DFT results

Within HSE, C6H4MoN6O8Zn2 (space group I-42m) is found to have a calculated lowest direct bandgap of 3.51 eV and a calculated E_g^SOC of 3.51 eV. Within HSE, NiClF3 (space group P1) is found to have a calculated lowest direct bandgap of 1.07 eV. In2AlCrSe6 (space group C2/c) was studied in HSE, where its calculated lowest direct bandgap equals 1.41 eV. PrTiO3 (space group Pnma) was studied in HSE (remark: 4f levels left out), where its calculated lowest direct bandgap equals 1.97 eV. Na2CrCl4 (space group P21/c) was studied in HSE, where its calculated lowest direct bandgap equals 3.48 eV. Within HSE, SrLaAgTe3 (space group Pnma) is found to have a calculated lowest direct bandgap of 1.61 eV, a calculated E_g^SOC of 1.37 eV and a calculated smallest direct gap including spin–orbit coupling (SOC) of 1.37 eV. RbCu2PaS4 (space group C2/m) was studied in HSE, where its calculated lowest direct bandgap equals 2.11 eV. ErBiCl6 (space group C2) was studied in HSE (remark: 4f levels left out), where its calculated lowest direct bandgap equals 5.08 eV. AgAsO3 (space group C2/c) was studied in HSE, where its calculated lowest direct bandgap equals 2.51 eV and its calculated E_g^SOC equals 2.26 eV. Y2CuPdO6 (space group P21/c) was studied in r2SCAN+U, where its calculated lowest direct bandgap equals 0.99 eV. Within HSE, SrSn2Br6·5H2O (space group C2/c) is found to have a calculated lowest direct bandgap of 4.07 eV, a calculated E_g^SOC of 3.97 eV and a calculated smallest direct gap including spin–orbit coupling (SOC) of 3.99 eV. Within HSE, Cs4RbNaSb2 (space group P-6m2) is found to have a calculated lowest direct bandgap of 0.88 eV, a calculated E_g^SOC of 0.56 eV and a calculated smallest direct gap including spin–orbit coupling (SOC) of 0.70 eV. Within HSE, Rb3NpPu3S8 (space group R-3m) is found to have a calculated lowest direct bandgap of 2.03 eV. KOsONCl5 (space group P21/m) was studied in HSE, where its calculated lowest direct bandgap equals 2.03 eV. trigonal trimagnesium diantimonide (on the r2SCAN+rVV10 structure) was studied in G0W0 from PBE, where its calculated lowest direct bandgap equals 1.81 eV. Within HSE, C3H4KN9O3 (space group P-1) is found to have a calculated lowest direct bandgap of 3.64 eV and a calculated E_g^SOC of 3.64 eV.